ThCu3Al2 (Cmmm) was studied in r2SCAN, where its states at the Fermi level equals 0.34 per eV per atom.
Within r2SCAN, Al2Ni4Zr (P2_1/m) is found to have a states at the Fermi level of 0.51 per eV per atom.